Simulation summary

formula  space group  method  magnetic moment [μB per formula unit]
CeYBr3  C2/m  r2SCAN+rVV10  0.00